First-principles data

Task: estimate the PBEsol result for a neutral vacant Ni site in MgNiSi (I4/mmm) (30-atom simulation cell, with respect to the elemental phases).
Answer: formation energy 1.28 eV

Task: estimate the PET-OMAD-S (machine-learned potential) result for a neutral Ga antisite on the Sb site (next to 1 Al and 3 Ga) in Ga₅Al₃As₆Sb₂ (Pm) (32-atom simulation cell, with respect to the elemental phases).
Answer: formation energy 1.39 eV

Q: What does r²SCAN give for a neutral vacant Se site in rock-salt mercuric selenide (Fm3̄m) (in the selenium-rich limit) (remark: Another defect let the crystal relax to a form that is 8 meV per atom lower, so the crystal may be unstable, though in a metal so small a gain may come from the sampling of k-points)?
A: The formation energy is 0.30 eV.

Task: estimate the PBEsol result for a neutral native In interstitial in Au₇AgIn₆Sn₂ (Pmm2) (32-atom simulation cell, with respect to the elemental phases).
Answer: formation energy 1.34 eV

Task: estimate the PBEsol result for a neutral vacant N site (site 3 of 6) in YSc₄InN₆ (P3m1) (36-atom simulation cell, with respect to the elemental phases).
Answer: formation energy 3.44 eV

Q: What does OFR2 give for a neutral C-on-Si antisite (site 4 of 4) in TaSi2C3 (Cm) (36-atom cell, from the pure elements) (remark: doubtful: it includes the strain energy of another functional's geometry)?
A: The formation energy is 3.11 eV.

Task: estimate the PET-OMat-S (machine-learned potential) result for a neutral vacant O site in zinc(II) oxide (Pbca) (supercell of 32 atoms, under zinc-rich conditions).
Answer: formation energy 0.90 eV

Q: What does PBEsol give for a neutral vacant Ge site (site 4 of 5) in SnGe₁₁ (C222) (supercell of 24 atoms, under tin-rich conditions)?
A: The formation energy is 2.14 eV.

Q: What does r²SCAN give for a neutral vacant Pd site in Fe₅PtPdNi (Pmm2) (32-atom simulation cell, with respect to the elemental phases)?
A: The formation energy is 2.51 eV.

Q: What does PBEsol give for a neutral vacant Ag site in La₅Ag₂Sb (I4/mcm) (32-atom simulation cell, with respect to the elemental phases)?
A: The formation energy is 1.07 eV.

Q: What does PET-OMat-S (machine-learned potential) give for a neutral interstitial B atom in ScGe₃ (Cmcm) (supercell of 32 atoms, under scandium-rich conditions)?
A: The formation energy is 1.39 eV.

Q: What does r2SCAN+D3(BJ)-ATM give for a neutral Zr interstitial in Zr3Ge (P1) (32-atom cell, Zr-rich) (remark: doubtful: it includes the strain energy of another functional's geometry)?
A: The formation energy is 3.09 eV.

Q: What does r2SCAN+rVV10 give for a neutral vacant Se site in Sr₂Ca₄Zn₂As₂Se₅ (R3̄m) (in the selenium-rich limit)?
A: The formation energy is 5.18 eV.

Q: What does LDA give for a neutral vacant S site (site 2 of 6) in MgCd₂S₃ (Cm) (36-atom simulation cell, with respect to the elemental phases) (remark: doubtful: it includes the strain energy of another functional's geometry)?
A: The formation energy is 3.14 eV.

Task: estimate the r²SCAN result for a neutral vacant Ni site in VNiP (P6̄2m) (27-atom simulation cell, with respect to the elemental phases).
Answer: formation energy 1.14 eV

Task: estimate the r²SCAN result for a neutral Ga antisite on the Pd site (site 1 of 3) in La₂Pd₃NiGa₂ (P3m1) (32-atom simulation cell, with respect to the elemental phases).
Answer: formation energy 0.76 eV